We ran r²SCAN on Nb6RhTi [Cmmm] and found that its Ti-3d N(EF) per eV per Ti atom is 1.55, its Nb-4d N(EF) per eV per Nb atom is 0.87 and its Rh-4d N(EF) per eV per Rh atom is 0.42.